Crystal  Symmetry  Theory  Result
PtAs₂O₆  P3̄1m  r²SCAN  cell volume 96.75 Å³; number of formula units Z 1; volume per atom 10.75 Å³
NbNiAs₂  Pnma  r²SCAN  unit cell volume 247.0 Å³; number of formula units Z 4
NaZnN  F4̄3m  GGA-PBEsol  conventional cell volume (Z = 4) 146.5 Å³
CdPbSTe  R3m  GGA-PBEsol  volume of the unit cell (hexagonal axes, 12 atoms) 313.9 Å³